Crystal; Symmetry; Theory; Spacing between the uppermost valence band and the next one of like spin [eV]
Rb4MnSbCl12; P4/mmm; r2SCAN+U+rVV10; 0.75
Cu2NiGeS4; C2; r2SCAN; 0.05
MnAl2I4Br4; C2/m; r2SCAN+U+rVV10; 0.22
Np2Na3SbTe6; C2/m, no. 12; r2SCAN+rVV10; 0.05